Calculated properties

Within r²SCAN, Ca<sub>12</sub>MgZn<sub>6</sub> (space group #204) is found to have an energy above the convex hull of 25 meV per atom, a cohesive energy of 2.02 eV/atom, a density of states at the Fermi energy of 0.78 per eV per atom, a bare linear specific-heat coefficient γ<sub>b</sub> of 35.0 mJ/(mol K²) and a ρ of 2.50 g cm⁻³.
The (110) surface of MgNi2Al (space group Fm-3m) (4.1 Å film) was studied in PBEsol+DMFT, where its electronic specific-heat coefficient γ equals 7.536 mJ/(mol K²).
Within r²SCAN, ZnSc4N2S (space group P-6m2) is found to have an energy above the convex hull of 107 meV per atom, a cohesive energy of 5.38 eV/atom, a density of states at the Fermi energy of 0.50 per eV per atom, a bare linear specific-heat coefficient γ<sub>b</sub> of 9.36 mJ/(mol K²) and a ρ of 4.19 g cm⁻³.
Within PBEsol+DMFT, TaW<sub>4</sub>MoN<sub>6</sub> (space group #187) (-1.5% biaxial strain in the (11-20) plane) is found to have an electronic specific-heat coefficient γ of 14.12 mJ/(mol K²).
amorphous hafnium aluminum oxynitride (Al/(Hf+Al) = 0.41, N/(N+O) = 0.49) was studied in r2SCAN+rVV10 (remark: a learned potential made the glass), where its vibrational entropy S<sub>vib</sub> at 300 K equals 2.13 k_B per atom and its phonon zero-point energy equals 76.9 meV per atom.
Within r²SCAN, BaSr<sub>2</sub>S<sub>3</sub> (space group #164) is found to have an absolute entropy at 298.15 K of 214.68 J/(mol K).
Y<sub>3</sub>CS<sub>2</sub> (space group #71) was studied in r²SCAN, where its energy above the convex hull equals 33 meV per atom, its cohesive energy equals 6.11 eV/atom, its density of states at the Fermi energy equals 0.25 per eV per atom, its bare linear specific-heat coefficient γ<sub>b</sub> equals 3.48 mJ/(mol K²) and its ρ equals 4.80 g cm⁻³.
Within r²SCAN, hexagonal close-packed Ir is found to have an average linear thermal expansion coefficient at 300 K of 6.907 10⁻⁶/K, a Grüneisen γ(300 K) of 2.711, a Cp (300 K) of 25.26 J/(mol K) and an absolute entropy at 298.15 K of 37.66 J/(mol K). Measurements on Ir (Fm-3m) find a Grüneisen parameter of 2.39 and a heat capacity of 25 J/(mol K) (293 K). Measurements on Ir (fcc, Fm-3m) find a linear thermal expansion coefficient of 6.4 10⁻⁶/K and a standard entropy of 36.4 J/(mol K) (298 K).
CaHgO<sub>2</sub> (space group #166) was studied in GGA-PBEsol, where its lowest zone-center optical phonon frequency (negative if imaginary) equals 115.0 1/cm, its average linear thermal expansion coefficient at 300 K equals 8.948 10⁻⁶/K, its in-plane (⊥ c) coefficient of linear thermal expansion at 300 K equals 12.10 10⁻⁶/K, its α<sub>c</sub> at 300 K equals 2.653 10⁻⁶/K, its Grüneisen γ(300 K) equals 0.882 and its Cp (300 K) equals 84.12 J/(mol K).
Within r2SCAN+rVV10, Hg<sub>2</sub>MnTi<sub>2</sub>S<sub>6</sub> (space group #12) is found to have an energy above the convex hull of 84 meV per atom, a cohesive energy of 4.02 eV/atom, a density of states at the Fermi energy of 0.23 per eV per atom, a bare linear specific-heat coefficient γ<sub>b</sub> of 5.8 mJ/(mol K²), a ρ of 4.94 g cm⁻³ and a SOC-corrected formation energy of -0.986 eV/atom.
BaAg<sub>2</sub>VSe<sub>3</sub>S (space group #1) was studied in r2SCAN+rVV10, where its energy above the convex hull equals 71 meV per atom, its cohesive energy equals 4.05 eV/atom, its density of states at the Fermi energy equals 0.11 per eV per atom, its bare linear specific-heat coefficient γ<sub>b</sub> equals 2.08 mJ/(mol K²) and its ρ equals 5.56 g cm⁻³.
Within r2SCAN, harmonic, Fe<sub>8</sub>Al<sub>18</sub>Si<sub>5</sub> (space group #148) is found to have a first phonon band gap edge ratio from r2SCAN (upper/lower, 1 when there is no gap) of 1.07, a r2SCAN ZPE of 51.3 meV per atom and a vibrational contribution to the entropy at 298 K using the r²SCAN functional of 704 J/(mol K).